Simulation summary

With DFT-r2SCAN, we obtain for NbO(PO4) (C2/m) a unit cell volume (Z = 4) of 372.7 Å³.

With PET-MAD-S 1.6 (machine-learned potential), we obtain for C15 V<sub>2</sub>Ta a cell volume of 357.9 Å³, a number of atoms in the cell of 24 and a volume per atom of 14.91 Å³.

With PET-MAD-S 1.6 (machine-learned potential), we obtain for Pb<sub>3</sub>Hg<sub>2</sub>SSe<sub>4</sub> (R3m, rhombohedral) a unit cell volume (hexagonal axes, 30 atoms) of 1028 Å³ and a volume per atom of 34.25 Å³.

With DFT-r2SCAN, we obtain for AlCd<sub>2</sub>Rh<sub>4</sub>Ti (P4/mmm, tetragonal) a volume of the conventional unit cell (8 atoms) of 120.8 Å³.

With EAM (force field), we obtain for CoAgCu2 (P4/mmm) a unit cell volume of 53.56 Å³ and a number of atoms in the cell of 4.

With DFT-PBEsol, we obtain for InLiO (P4/mmm) a cell volume V (Z = 1) of 39.70 Å³ and a volume per atom of 13.23 Å³.

With DFT-PBEsol, we obtain for lithium metagallate (P4<sub>1</sub>2<sub>1</sub>2, tetragonal) a cell volume (16 atoms) of 179.4 Å³ and a volume per atom of 11.21 Å³.

Calculations on In<sub>2</sub>MgPo<sub>4</sub> (Imma, orthorhombic) with r²SCAN+rVV10 yield a unit cell volume of 992.6 Å³, a number of formula units Z of 4 and a volume per atom of 35.45 Å³.

Calculations on SnCa<sub>3</sub>Se<sub>4</sub> (P4/mmm, tetragonal) with vdW-DF-cx yield a unit-cell volume of 210.8 Å³ and a number of atoms in the cell of 8.

With DFT-PBEsol, we obtain for SnNiPdTi (F-43m, cubic) a unit cell volume of 241.5 Å³ and a number of formula units Z of 4.

Calculations on plumbous oxide (Fm-3m, cubic) with PBE+U yield a volume of the unit cell of 148.1 Å³, a number of atoms in the cell of 8 and a volume per atom of 18.51 Å³.

With r²SCAN+rVV10, we obtain for Sr<sub>6</sub>SbSe<sub>4</sub> (Cmcm, orthorhombic) a cell volume of 1452 Å³ and a number of formula units Z of 4.

With MEAM (force field), we obtain for Cu<sub>3</sub>Pt (C2/m, monoclinic) a conventional cell volume (Z = 2) of 102.2 Å³.

With r²SCANh, we obtain for Mg<sub>3</sub>SrSiN<sub>4</sub> (I4<sub>1</sub>/a, tetragonal) a cell volume V (144 atoms) of 1786 Å³.

With r²SCAN+rVV10, we obtain for Bi<sub>3</sub>Ba<sub>2</sub>Li (P2<sub>1</sub>/m, monoclinic) a volume of the unit cell (12 atoms) of 445.1 Å³.

With r²SCAN+D3(BJ), we obtain for CB<sub>4</sub>Cl<sub>6</sub>O (R3m, rhombohedral) a conventional cell volume (hexagonal axes) of 767.7 Å³, a number of formula units Z of 3 and a volume per atom of 21.32 Å³.

Calculations on GaAl2PSbAs (P1) with DFT-r2SCAN yield a unit cell volume of 286.9 Å³ and a number of atoms in the cell of 12.

Calculations on Cd<sub>3</sub>YCs<sub>2</sub>F<sub>12</sub> (R-3m, rhombohedral) with DFT-r2SCAN yield a volume of the conventional unit cell (hexagonal axes, 54 atoms) of 1088 Å³.

With DFT-PBE, we obtain for MoW<sub>2</sub>S<sub>3</sub>O<sub>6</sub> (Cmmm, orthorhombic) a volume of the unit cell of 445.2 Å³ and a number of atoms in the cell of 24.

Calculations on InAuCu<sub>2</sub> (P4/mmm, tetragonal) with AM05 yield a cell volume of 60.20 Å³, a number of formula units Z of 1 and a volume per atom of 15.05 Å³.

Calculations on In<sub>2</sub>Ni<sub>4</sub>Y<sub>2</sub>Ca (C2/m, monoclinic) with DFT-r2SCAN yield a unit cell volume of 355.9 Å³ and a number of formula units Z of 2.

With PBEsol+U, we obtain for TlUF6 (R-3) a cell volume V (hexagonal axes) of 417.9 Å³ and a number of atoms in the cell of 24.

Calculations on BiSI (C2/m) with HSE06+D3(BJ) yield a volume of the conventional unit cell of 348.5 Å³, a number of formula units Z of 4 and a volume per atom of 29.04 Å³.

With DFT-PBEsol, we obtain for monoclinic titanium(II) oxide a cell volume of 208.8 Å³, a number of atoms in the cell of 20 and a volume per atom of 10.44 Å³.